Computed values

K3Pt2O4 [Cmcm]; r²SCAN; calculated least direct gap 0.06 eV; calculated band gap with spin-orbit coupling 0.26 eV
C28H24N2O4S4 [No. 2]; HSE; calculated least direct gap 1.94 eV; calculated band gap with spin-orbit coupling 1.73 eV
Ga2Si2O7 [No. 15]; HSE; calculated least direct gap 5.94 eV; density 4.18 g/cm³; energy above competing phases 36 meV/atom
KSi2P3 [No. 15]; r2SCAN0; calculated least direct gap 2.58 eV
Ba8AuSb5 [No. 82]; HSE; calculated least direct gap 1.29 eV
B6O [R-3m]; HSE; calculated least direct gap 2.81 eV
SnGe2Se3 [No. 156]; r2SCAN+rVV10; calculated least direct gap 0.39 eV
SiSe2 [No. 72]; HSE06+D3; calculated least direct gap 2.86 eV; density 3.92 g/cm³; energy above competing phases 20 meV/atom [expt.: density 3.65 g/cm³]
C13H17N5OS2Zn [No. 2]; r2SCAN+rVV10; calculated least direct gap 2.50 eV
K6BeSi8 [No. 205]; HSE; calculated least direct gap 2.31 eV
AgMgF3 [No. 148]; HSE; calculated least direct gap 3.99 eV; calculated band gap with spin-orbit coupling 3.91 eV
Rb4Au2SbP [Amm2]; HSE; calculated least direct gap 1.60 eV; calculated band gap with spin-orbit coupling 1.52 eV; calculated least direct gap with spin-orbit coupling 1.52 eV